Simulation summary

| compound | space group | theory | remark | result |
|---|---|---|---|---|
| Mn2CoAl3 | P4/mmm | r2SCAN | metallic, and in good metals electrons carry most of the heat | bulk/shear modulus ratio 1.06; compressional wave velocity 6.53 km/s; vt 4.22 km/s; Debye sound velocity vD 4.63 km/s; θ_Debye 587 K; theoretical minimum κL 1.5 W/mK |
| Ba2CuZn4Ga3 | P-4m2 | r2SCAN | - | atomic volume 21.5 Å^3/atom |